First-principles data

r²SCAN run on tetragonal La2RuAgC [P4/mmm, tetragonal] finished: product of resistivity and electron mean free path along the c direction = 11.15 10⁻¹⁶ Ω m²
r²SCAN run on rhombohedral TaWMoC3 [R3, rhombohedral] finished: product of resistivity and electron mean free path along the c direction = 12.44 10⁻¹⁶ Ω m²
r²SCAN run on tetragonal Pd2Al [I4/mmm, tetragonal] finished: product of resistivity and electron mean free path along the c direction = 9.790 10⁻¹⁶ Ω m²
r²SCAN run on LaCuSb [I41md], on the lattice of LaPtSb finished: product of resistivity and electron mean free path along the c direction = 45.32 10⁻¹⁶ Ω m²
PBEsol run on cubic Y3AlN [Pm-3m, cubic], (111) in-plane biaxial strain of -0.8% finished: product of resistivity and electron mean free path along the c direction = 22.04 10⁻¹⁶ Ω m², ΔE vs. the undeformed cell = 1.746 meV/atom, ⟨σ∥⟩ (tension positive) = -1.697 GPa
PBEsol run on tetragonal LaAgSi [I-4m2, tetragonal] (remark: doubtful) finished: product of resistivity and electron mean free path along the c direction = 47.78 10⁻¹⁶ Ω m²
r²SCAN run on rhombohedral PdInO2 [R-3m, rhombohedral] finished: product of resistivity and electron mean free path along the c direction = 490.5 10⁻¹⁶ Ω m²
SOGGA run on In2Al [P4/mmm] finished: product of resistivity and electron mean free path along the c direction = 6.956 10⁻¹⁶ Ω m²